compound & symmetry & system & theory & remark & result \\
\hline
monoclinic NbAuS3 & P2_1/m & - & r2SCAN+rVV10 & - & elastic constant (C46) -2.2 GPa \\
monoclinic SnCoLi4O6 & C2 & - & r2SCAN+U & - & mean spins with what they induce (Co) 1 μB \\
hexagonal In3PtIr2Y3 & P-62m & - & DFT (r2SCAN) & metallic, and in good metals electrons carry most of the heat & bulk over shear modulus 3.29; longitudinal sound speed 4.00 km/s; transverse sound speed 1.86 km/s; mean sound speed 2.09 km/s; Debye temperature 225 K; minimum lattice thermal conductivity 0.56 W/(m K) \\
double perovskite WCaSr2O6 & P2_1/c & F substituting for O, site 4e at 0.27 0.73 0.45 & r2SCAN with HSE06 band edges & further charges may be stable & unpaired electrons (charge +1) 0.00; unpaired electrons (charge 0) 1 \\